First-principles data

With PBEsol, we obtain for InTa3Bi5 in P6/mmm a cell volume (9 atoms) of 251.4 Å³.
Calculations on orthorhombic Hg4SSe2Te in Pmm2, #25 with PBEsol yield a unit cell volume of 233.6 Å³, a number of atoms in the cell of 8 and a volume per atom of 29.20 Å³.